When L12 HfPt3 is calculated with TM, the cell volume V is 63.25 Å³, the number of formula units Z is 1 and the volume per atom is 15.81 Å³. We ran DFT (LDA) on InSb3SeTe5 (Pm, No. 6) and found that its volume of the conventional unit cell (Z = 1) is 299.8 Å³ and its volume per atom is 29.98 Å³. We ran DFT-PBEsol on α-sodium cobalt oxide and found that its unit cell volume (hexagonal axes) is 111.7 Å³ and its number of formula units Z is 3. We ran DFT (r2SCAN) on Li2MnN2 (Ibam) and found that its unit cell volume (20 atoms) is 200.2 Å³ and its volume per atom is 10.01 Å³.